DFT results

1. copper mercury gallium telluride CuHg2GaTe4 in Pmn21, no. 31, (010) surface plane: r2SCAN+rVV10 surface ionization energy 4.81 eV
2. lanthanum diphosphide (LaP2) in Cc, no. 9, (010) surface plane, outermost layer P, subsurface La, from the bulk band edges: r2SCAN surface ionization energy 3.73 eV
3. orthorhombic barium disilicide(100) surface, outermost layer Ba, subsurface Si, from the bulk band edges: r2SCAN surface ionization energy 2.90 eV
4. BiCuSF2(001) surface in Cmcm, no. 63, outermost layer half a layer of Cu, subsurface F, from the bulk band edges: r2SCAN surface ionization energy 6.52 eV
5. LaEr3S6 in P21/m, (30-1) surface, ending in 2 S over S, from the bulk band edges: HSE06 (remark: 4f levels left out) surface ionization energy 6.64 eV
6. barium bromosilicate (Ba5SiO4Br6) in C2/c, no. 15, (001) surface plane, outermost layer half a layer of Br, subsurface Ba, from the bulk band edges: HSE06 surface ionization energy 6.25 eV
7. (H3O)CdCl3(001) surface in Pnma, no. 62, outermost layer H, subsurface O, from the bulk band edges: r2SCAN+rVV10 surface ionization energy 6.78 eV
8. GaBNP, neutral missing nitrogen atom (VN) in a sheet, 32-atom simulation cell: PBEsol (remark: doubtful) ionization energy 4.05 eV
9. Rb2ZrTe3 in P21/c, (100) surface: r2SCAN+rVV10 surface ionization energy 2.01 eV
10. zinc germanium nitride (ZnGeN2) in I-42d, no. 122, (101) surface plane, outermost layer half a layer of N, subsurface Zn, from the bulk band edges: HSE06 surface ionization energy 6.58 eV
11. rubidium iron selenide RbFeSe2 in C2/c, no. 15, (010) surface plane: r2SCAN+rVV10 surface ionization energy 4.38 eV
12. CsSbS2(010) surface in P21/c, no. 14, outermost layer S, subsurface Sb, from the bulk band edges: HSE06 surface ionization energy 6.11 eV